DFT results

double perovskite Ba2CaTeO6 by r2SCAN => unit cell volume (40 atoms) 593.2 Å³